First-principles data

At the TM level, Rh4CoNi4 (I4/mmm) shows a total magnetic moment of 6.08 μB/formula unit.